PBEsol predicts that Ga2InScO6 in R3, rhombohedral has a unit cell volume (hexagonal axes) of 325.4 Å³ and a number of atoms in the cell of 30.
PBEsol predicts that Cd3MgSe4 in R3m has a unit cell volume (hexagonal axes) of 663.0 Å³ and a number of formula units Z of 3.
PBEsol predicts that ZrCu2BeS4 in P1, triclinic has a unit cell volume of 273.0 Å³, a number of formula units Z of 2 and a volume per atom of 17.06 Å³.
PBEsol predicts that Ga2Au2Se3S in Fmm2, orthorhombic has a unit cell volume of 999.9 Å³ and a number of formula units Z of 4.
PBEsol predicts that V2TiAgO6 in Cm, monoclinic has a unit cell volume of 267.8 Å³ and a number of formula units Z of 2.
PET-MAD-S 1.6 (machine-learned potential) gives Al2GaInBSb5 in Cm, monoclinic a unit cell volume (Z = 2) of 553.9 Å³.
PBEsol predicts that InAu3Sc4 in C2/m, monoclinic has a unit cell volume (Z = 2) of 313.1 Å³.
TM predicts that L12 TaIr3 in Pm-3m has a unit cell volume (4 atoms) of 58.82 Å³.